{"formula": "L12 AlZr3", "xc": "revPBE+D3", "conventional cell volume [Å³]": 79.36, "number of formula units Z": 1}
{"formula": "ZnLa2Ca2", "sg": "#63", "xc": "HSE06", "unit-cell volume (Z = 4) [Å³]": 696.4}
{"formula": "Rh6MgGe3P", "sg": "#187", "xc": "r2SCAN", "volume of the conventional unit cell [Å³]": 161.7, "number of atoms in the cell": 11}
{"formula": "ReMoW2S8", "sg": "#156", "xc": "r2SCAN+D3(BJ)", "volume of the conventional unit cell [Å³]": 214.7, "number of atoms in the cell": 12}
{"formula": "InSbSeTe2", "sg": "#160", "xc": "PBE+D3(BJ)", "volume of the conventional unit cell (hexagonal axes) [Å³]": 875.9, "number of formula units Z": 6, "volume per atom [Å³]": 29.20}
{"formula": "Co2ScSi2", "sg": "#57", "xc": "r2SCAN", "unit cell volume (Z = 4) [Å³]": 254.6}
{"formula": "FeMn", "sg": "#129", "xc": "r2SCAN", "cell volume V (4 atoms) [Å³]": 51.52, "volume per atom [Å³]": 12.88}
{"formula": "Cu2RbCs2F7", "sg": "#139", "xc": "r2SCAN+U", "conventional cell volume (Z = 2) [Å³]": 401.0, "volume per atom [Å³]": 16.71}
{"formula": "ReBa2KN4", "sg": "#4", "xc": "r2SCAN", "unit-cell volume (Z = 2) [Å³]": 319.5}
{"formula": "normal spinel magnesium aluminate", "xc": "HSE06", "unit cell volume [Å³]": 527.0, "number of atoms in the cell": 56}
{"formula": "PtNb2Ta3", "sg": "#65", "xc": "MACE-MPA-0 (machine-learned potential)", "unit cell volume (12 atoms) [Å³]": 212.8, "volume per atom [Å³]": 17.73}
{"formula": "body-centered cubic nickel", "xc": "EAM (force field)", "volume of the conventional unit cell [Å³]": 21.48, "number of atoms in the cell": 2}
{"formula": "rocksalt potassium bromide", "sg": "#225", "xc": "r2SCAN+rVV10", "volume of the unit cell (Z = 4) [Å³]": 280.3}
{"formula": "calcium molybdate (CaMoO4)", "sg": "#63", "xc": "PET-OMat-S (machine-learned potential)", "cell volume [Å³]": 371.5, "number of formula units Z": 4}
{"formula": "strontium tungstate (SrWO4)", "sg": "#125", "xc": "r2SCAN", "conventional cell volume (Z = 2) [Å³]": 174.7}
{"formula": "LaPrI6", "sg": "Amm2", "xc": "r2SCAN+rVV10", "unit cell volume (Z = 2) [Å³]": 619.5}